According to a calculation of effective masses (r2SCAN on HSE06's structure, without spin-orbit coupling), triclinic CaScAl$_{3}$O$_{7}$ (space group P$\bar{1}$) has an electron effective mass in the lightest direction of 0.46 m₀, a maximum directional electron effective mass of 0.55 m₀, an electron density-of-states effective mass of 0.50 m₀, a vertical energy gap from the conduction band edge to the next band up of 0.91 eV, a smallest vertical gap to the next band up among states near the conduction band edge of 0.78 eV and a magnitude of the exchange splitting of the conduction band edge of 0.00 eV.